Simulation summary

La3Sn7 on AlGaAs2(110) by r²SCAN with HSE06 band edges (remark: this method failed its lab check) → Schottky barrier to the conduction band 1.08 eV, Schottky barrier to the valence band 0.66 eV
monoclinic InSrClBr2 [P21/m, no. 11] by r²SCAN+SOC (remark: doubtful) → directional harmonic mean hole mass ⟨1/m_h*⟩⁻¹ 5.016 m_0
orthorhombic WYB4 [Pbam, no. 55] by DFT-r2SCAN → energy above hull (E_hull) 0.0 meV/atom, cohesive energy 6.78 eV/atom, crystal density 8.25 g/cm³, spin-orbit-corrected formation energy per atom -0.627 eV/atom
cubic AlAs(110) with a tetragonal ZnGeAs2(110) overlayer by r²SCAN+rVV10 (remark: not checked against measurements) → valence-band offset (ZnGeAs2 minus AlAs) 0.64 eV, conduction-band offset (ZnGeAs2 minus AlAs) -0.43 eV
monoclinic iridium diphosphide [P21/c, no. 14], 600 K by DFT-r2SCAN → cubic force at classical thermal amplitudes (% of harmonic) 15, percent of heat-carrying phonon scattering due to four-phonon processes 3, 100 × κ_C/(κ_P + κ_C) 1
monoclinic VHf2Se6 [C2/m, no. 12] by r²SCAN+rVV10 → crystal density 6.69 g/cm³
tetragonal In5RhPr [P4/mmm, no. 123], dilute Cu impurity by DFT-r2SCAN (remark: it replaces Rh) → ΔH_sol at saturation 0.22 eV, ΔV 1.2 Å³ per solute atom
monoclinic CaP2N4 [Cc, no. 9] by DFT-HSE06 → electronic dielectric constant 4.01, n 2.00, n_max − n_min 0.028, R (below E_g) 0.112, electronic polarizability 9.75 Å³ per formula unit